First-principles data

| Formula | Symmetry | System | expt. | Theory | Remark | Result |
|---|---|---|---|---|---|---|
| La5YCu6 | Immm | - | - | r2SCAN | - | imaginary part of the dielectric constant due to interband transitions at 3 eV 9.3; imaginary part of the dielectric constant due to interband transitions at 5 eV 8.1 |
| C10H10N2O4 | P21/c | - | - | r²SCAN with spin–orbit coupling | - | SOC-induced valence-band spin splitting 0.00 meV; linear spin-splitting coefficient for holes 0.00 eV Å; conduction band spin-splitting energy 0.00 meV; conduction band spin splitting parameter αc 0.00 eV Å |
| PrCuSn2 | Cmcm | - | - | r2SCAN | - | N(EF) 0.19 per eV per atom |
| SrRuIrO6 | P312 | neutral H interstitial, 27-atom cell, from the pure elements | - | r²SCAN+D3(BJ) | doubtful | formation energy E_f -0.84 eV |
| filled skutterudite NdFe4P12 | - | - | - | r2SCAN | - | B0 165 GPa |
| Ta4W | R-3m | lattice fixed to that of V4W | - | PET-OMat-S (machine-learned potential) | - | lowest zone-center optical phonon frequency (negative if imaginary) 165.8 cm-1 |
| (0 1 0) Sc4CP2 surface | Pbam | 5.2-Å-thick slab | - | r2SCAN | - | electronic DOS in a window of about ±0.2 eV centered on the Fermi energy 1.058 states/eV per atom |
| KPbCoH6 | Cm | - | - | MACE-MPA-0 (machine-learned potential) | without LO-TO splitting | ω_max(Γ) 1776 cm-1 |
| AlB2-type vanadium diboride | - | vanadium-site Co, 25% Co doping | - | LDA | - | electronic DOS in a window of about ±0.4 eV centered on the Fermi energy 0.479 states/eV per atom |
| MnB (manganese monoboride) | Cmcm | - | MnB (orthorhombic, Pnma): formation enthalpy = -75.3 kJ/mol, or -0.39 eV/atom (298.15 K) | r2SCAN | - | ΔHf -0.46 eV atom⁻¹ |
| Ca2Ag4Zn5 | Fmmm | - | - | r2SCAN | - | N(EF) 0.44 per eV per atom |
| CoPt2 | I4/mmm | - | - | r2SCAN | - | electric field gradient Vzz at Co -6.32 ×10²¹ V/m²; Co quadrupolar asymmetry parameter ηQ 0.00; modulus of the cobalt nuclear quadrupole coupling e²Qq/h 64.2 MHz; max. NQR freq. (Co) 13.8 MHz |
| Ni15CrSi8O32 | C2/m | - | - | r²SCAN+U | - | total magnetic moment per atom 0.04 Bohr magnetons per atom |
| TaO2 (tantalum dioxide) | I4_1/amd | - | - | r2SCAN | - | unscreened Drude plasma energy 5.31 eV; smallest eigenvalue of the unscreened plasma frequency tensor 2.27 eV; lowest-energy plasmon 2.88 eV; extent of the optically clear region above the plasmon energy 1.65 eV; αs (opaque sample) 36 %; luminous transmittance of a 10 nm thick film 69 % |
| La2ScZnO | P4/mmm | - | - | r2SCAN | - | electric field gradient Vzz at O -2.52 ×10²¹ V/m²; O quadrupolar asymmetry parameter ηQ 0.00; modulus of the oxygen nuclear quadrupole coupling e²Qq/h 1.56 MHz; max. NQR freq. (O) 0.467 MHz |
| (1 0 -1) BiSc3Ge6Te12 surface | P-1 | - | - | r2SCAN | - | surface ionization energy 4.95 eV |
| marcasite-type ruthenium dinitride | - | Ru-site Au, 1-in-8 replacement | - | HSE06 | - | electronic DOS in a window of about ±0.4 eV centered on the Fermi energy 0.144 states/eV per atom |
| BaCa2Ti2H14 | I4/mmm | - | - | r²SCAN shifted to the HSE06 gap | - | no(589 nm) 2.18; refractive index at 589 nm for light polarized along c 2.50 |
| ZrAu2Zn | Fm-3m | - | - | r2SCAN | - | ⟨V_Bader⟩(Zr) 13.2 Å³; ⟨V_Bader⟩(Au) 22.4 Å³; ⟨V_Bader⟩(Zn) 13.2 Å³ |
| Ba2Co9O14 | R-3 | - | - | HSE06 | - | calculated energy gap 3.23 eV |
| SiBPO6 | Fdd2 | - | - | r²SCAN0 | - | volume per atom 11.7 A^3/atom |
| (10-10) Mg6AuBi2 surface | P-62m | 13.2-Å-thick slab | - | r2SCAN | - | average distance from each atom to its closest neighbor 2.812 Å; slab thickness between the outermost nuclei 11.19 Å; shortest nearest-neighbor distance 2.719 Å |
| La2NiO5 | P2_1/m | - | - | r²SCAN+U | - | ΔHf -2.52 eV atom⁻¹ |
| CeNdS3 | Pnma | - | - | r2SCAN | 4f levels left out | ΔE_hull 0.0 meV atom⁻¹; density 5.23 g/cc; net magnetic moment excluding Nd 4f moments 1 μB per formula unit |
| MgHf2ZrN4 | Imma | - | - | r2SCAN | - | Re(ε) at 633 nm -4.6; ε″(633 nm) 3.1 |
| Ca5PbSe6 | C2/m | - | - | r²SCAN+rVV10 | - | energy separation between the two highest valence bands 0.18 eV |
| In2Ti2O7 | C2/m | - | - | HSE06+BSE | - | EB of the lowest-lying direct exciton 0.608 eV; lowest bright exciton energy 4.273 eV; refractive index at λ = 589 nm from the Bethe–Salpeter equation 2.162 |
| stannite-type copper cobalt tin sulfide | - | - | - | PET-OMat-S (machine-learned potential) | not the ground state | lowest zone-center optical phonon frequency (negative if imaginary) 84.24 cm-1 |
| K2LiCdCl5 | Cmc2_1 | - | - | r²SCAN+rVV10 | - | constant-volume specific heat (Cv, 298 K) 0.565 J/(g K) |
| (0001) GeSbTe surface | P3m1 | - | - | r2SCAN | - | surface energy per unit area 0.08 J/m^2 |
| InAl5As3P3 | P3m1 | - | - | DD-r²SCANH | - | calculated min. direct gap 2.347 eV |
| (1 2 0) WTc4 surface | I4/m | - | - | r2SCAN | - | surface energy per unit area 2.83 J/m^2 |